First-principles data

r²SCAN+rVV10 gives Ag3Sb2Sr [C2/m, monoclinic] a N(EF) of 0.25 per eV per atom.
DFT (r2SCAN) predicts that CaMg8Y3 [P3m1, trigonal] has an interband imaginary permittivity ε″ at 0.5 eV of 118, an interband imaginary permittivity ε″ at 0.75 eV of 63, an interband imaginary permittivity ε″ at 1 eV of 38, an interband imaginary permittivity ε″ at 1.25 eV of 21, an interband imaginary permittivity ε″ at 1.5 eV of 11 and an interband imaginary permittivity ε″ at 2 eV of 7.3.
hybrid DFT (HSE06) gives a substitutional Ag impurity at the Ir site in AlIr2Ti [I4/mmm, tetragonal] (substituted fraction x = 1/16) a DOS within ~0.4 eV of EF of 0.275 states/eV per atom.
DFT (r2SCAN) gives GaNi14Sn [P4/mmm, tetragonal] a saturation magnetic polarisation Js of 0.53 T and a spin polarization at the Fermi level of -73 %.
hybrid DFT (HSE06) gives AgK2NbS4 [Fddd, orthorhombic] an ion-clamped dielectric constant of 4.09, a refractive index n of 2.02, a double refraction of 0.274, a reflectance in the transparent region below the gap of 0.114 and an electronic polarisability of 26.1 Å³ per formula unit.
r²SCAN with HSE06 band edges predicts that interstitial Sc in orthorhombic lanthanum scandium oxide has a (3+/2+) CTL above the VBM of 4.27 eV, a (3+/2+) CTL below the CBM of 1.58 eV, a (2+/+) CTL above the VBM of 4.67 eV, a (2+/+) CTL below the CBM of 1.17 eV, a (+/0) CTL above the VBM of 4.97 eV and a (+/0) CTL below the CBM of 0.88 eV.
DD-RSH-CAM gives an O vacancy in CFK3O3 [R-3c, rhombohedral] (remark: further charges may be stable) a (2+/+) CTL above the VBM of 3.19 eV, a (2+/+) CTL below the CBM of 6.05 eV, a (+/0) CTL above the VBM of 4.82 eV and a (+/0) CTL below the CBM of 4.43 eV.
DFT (r2SCAN) predicts that Ir4Rh [I4/m, tetragonal] has a lightness (L*) of 90, a color coordinate a* of 1, a CIELAB yellow-blue coordinate b* of -1 and a CIE 1976 a,b chroma of 1.
r²SCAN+rVV10 shifted to the HSE06 gap predicts that Cs2HfHo2Te6 [C2/m, monoclinic] has a n(0) of 2.60, an ion-clamped dielectric constant of 6.78, a refractive index at 589 nm of 3.23, a birefringence Δn at long wavelengths of 0.270, a birefringence at 589 nm of 0.812 and a direct absorption edge (α = 1 μm⁻¹) of 2.16 eV.
DFT (r2SCAN) predicts that Co3RuY3 [Cmcm, orthorhombic] has a Ru-site Vzz of -7.12 ×10²¹ V/m², an asymmetry parameter η of the Ru EFG tensor of 0.29, a magnitude of e²qQ/h at the Ru site of 79.2 MHz and a highest-frequency Ru NQR line of 23.4 MHz.
GFN1-xTB (tight binding) gives Pt7Pb [Fm-3m] (+1% biaxial strain in the (110) plane) a V/N of 17.8 Å³ per atom.
r²SCAN+rVV10 predicts that AgAlHg2S4 [I-4, tetragonal] has a theoretical direct band gap of 0.84 eV.
r²SCAN+U predicts that F6GaV [R-3, rhombohedral] (600 K) has a phonon thermal conductivity (κph) of 4.8 W/(m·K), a monoisotopic lattice thermal conductivity of 4.8 W/(m·K), a κL at 100 nm grain size of 4.2 W/(m·K), a thermal diffusivity due to phonons of 1.5 mm²/s, a volumetric heat capacity at constant volume of 3.26 MJ/(m³ K) and a heat-capacity-weighted anharmonic phonon linewidth as a percentage of frequency of 5.1.
hybrid DFT (HSE06) predicts that a neutral Cu antisite on the Ti site in AuCuPtTi [I-4m2, tetragonal] (32-atom supercell, referenced to the pure elements) (remark: doubtful: it includes the strain energy of another functional's geometry) has a formation energy of 1.12 eV.
DFT-PBEsol gives the (110) surface of TaRu2In [Fm-3m] (8.9 Å film) an electron work function of 4.52 eV.
r²SCAN+rVV10 predicts that AlClI2 [Cm, monoclinic] has a theoretical direct band gap of 2.95 eV and a theoretical band gap including spin-orbit coupling of 2.84 eV.
r²SCAN-L gives AuSn [P21/m, monoclinic] a DOS within ~0.2 eV of EF of 0.413 states/eV per atom and an average Fermi velocity of 10.10 10⁵ m/s.
r²SCAN+U+rVV10 predicts that Cl8Mn3Tl2 [C2/m, monoclinic] has a theoretical band gap of 4.02 eV.
DFT (r2SCAN) predicts that a MgS3Zn2(110) slab [Cmc21, orthorhombic] (terminated by MgZnS2 over Zn2S2) has a directionally averaged tensile surface stress of 0.2 N/m.
hybrid DFT (HSE06) predicts that O4RuZn [P2/c, monoclinic] has a theoretical band gap of 1.17 eV.
hybrid DFT (HSE06) predicts that a substitutional P impurity at the Si site adjacent to the F interstitial in zinc blende GeSi (chemically ordered alloy) (remark: P_Si(+1) can rearrange into a lower defect; F_i can rearrange into a lower defect) has a binding energy Eb (positive = bound) for P_Si⁺ + F_i⁻ → (P_Si-F_i)⁰ of 0.33 eV.
DFT (r2SCAN) gives La6ZnGa5 [Immm] (remark: metallic, and in good metals electrons carry most of the heat) a Pugh's ratio B/G of 1.86, a vl of 3.82 km/s, a transverse sound velocity of 2.14 km/s, an average speed of sound of 2.38 km/s, a Debye temperature (ΘD) of 237 K and a theoretical minimum κL of 0.50 W/(m·K).
a hydrogen-like model (on r²SCAN+rVV10's band mass) predicts that a substitutional Si impurity at the P site in BHP [Cm, monoclinic] (remark: a hydrogen-like estimate) has an acceptor level position above Ev of 0.20 eV and a distance of the deepest charge transition level from the closer band edge of 0.20 eV.
DFT (r2SCAN) gives cesium hexafluorotitanate(IV) [Fm-3m, cubic] a 5p orbital population per Cs atom (occupied states) of 6.0, a DOS-weighted average of E − E_VBM over occupied Cs 5p states of -3.84 eV, a 3d orbital population per Ti atom (occupied states) of 1.8, a DOS-weighted average of E − E_VBM over occupied Ti 3d states of -2.13 eV, a 2p orbital population per F atom (occupied states) of 5.6 and a DOS-weighted average of E − E_VBM over occupied F 2p states of -0.98 eV.
DFT (r2SCAN) gives B2S4Sr [R-3, rhombohedral] (under biaxial strain of +2% in the (0001) plane) a theoretical band gap of 3.34 eV.
HSE06+SOC gives mobile electrons in monoclinic Cu2S3Si a peak thermoelectric power factor per relaxation time at 300 K of 14 ×10¹⁰ W/(m K² s), a peak thermoelectric power factor per relaxation time at 600 K of 35 ×10¹⁰ W/(m K² s) and a peak thermoelectric power factor per relaxation time at 900 K of 49 ×10¹⁰ W/(m K² s).
hybrid DFT (HSE06) gives ClSe2Tl5 [P4/ncc, tetragonal] a theoretical direct band gap of 0.71 eV, a theoretical band gap including spin-orbit coupling of 0.56 eV and a theoretical minimum direct band gap with spin-orbit coupling of 0.56 eV.
r²SCAN's bands fitted to HSE06's (with spin-orbit coupling) predicts that CdCu2Se3SiTe [Cm, monoclinic] has an E_CBM − E_VBM of the bands used (HSE06+SOC) of 1.31 eV.
DFT (r2SCAN) gives Al2ScY6 [C2/m, monoclinic] a N(EF) of 0.75 per eV per atom.
r²SCAN+rVV10 gives PbTe2 [Pnnm, orthorhombic] an energy above the hull (EAH) of 108 meV per atom, a cohesive energy per atom of 2.92 eV/atom, a mass density of 6.68 g/cm³ and an E_form (SOC) of -0.167 eV/atom.
r²SCAN+SOC gives C17H16N2 [I41, tetragonal] a valence-band spin splitting of 0.00 meV and a spin-splitting energy ΔE (CB) of 0.00 meV.
hybrid DFT (HSE06) predicts that scheelite lutetium vanadate (pressure: 5 GPa) has a lattice constant a of 4.929 Å, a lattice constant c of 10.91 Å, a mass density of 7.264 g/cm³, a mean nearest-neighbour distance of 1.801 Å, a minimum distance from V to its nearest neighbors of 1.704 Å and a longest V bond length in the first coordination shell of 1.704 Å. Measurements on LuVO4 (zircon-type, I41/amd) find a density of 6.266 g/cm³ (single crystal, 296 K, X-ray density, single-crystal X-ray diffraction).